Within r2SCAN, In4Pt2Sc5 [Pbam] is found to have a unit cell volume of 458.0 Å³, a number of atoms in the cell of 22 and a volume per atom of 20.82 Å³.
NbMo4 [I4/m] was studied in PBEsol, where its unit cell volume (10 atoms) equals 157.4 Å³ and its volume per atom equals 15.74 Å³.
Hf2PdIr [Fm-3m] was studied in r2SCAN, where its unit cell volume equals 283.3 Å³ and its number of atoms in the cell equals 16.
Within HSEsol, orthorhombic Co2Si is found to have a unit cell volume (12 atoms) of 126.1 Å³ and a volume per atom of 10.51 Å³.
Within PBE, SnMgN2 [P3m1] is found to have a unit cell volume of 57.77 Å³ and a number of atoms in the cell of 4.
Within r2SCAN, Mg3Cu3Ga8 [Immm] is found to have a unit cell volume of 456.1 Å³ and a number of atoms in the cell of 28.
Within vdW-DF2, Bi2Se3 [C2/m] is found to have a unit cell volume (20 atoms) of 673.6 Å³.
Pb2AlTaO6 [P4/mmm] was studied in MACE-MPA-0+D3(BJ) (machine-learned potential), where its unit cell volume (10 atoms) equals 124.7 Å³.
Sc4PS2 [Cmcm] was studied in r2SCAN, where its unit cell volume (28 atoms) equals 523.3 Å³ and its volume per atom equals 18.69 Å³.
PdBaO3 [R-3] was studied in PET-OMat-S (machine-learned potential), where its unit cell volume (hexagonal axes, 30 atoms) equals 477.1 Å³.
MoNi4 [I4/m] was studied in HSE06, where its unit cell volume (10 atoms) equals 112.4 Å³.
Au5Ta [Cmmm] was studied in PBEsol, where its unit cell volume equals 205.3 Å³, its number of atoms in the cell equals 12 and its volume per atom equals 17.11 Å³.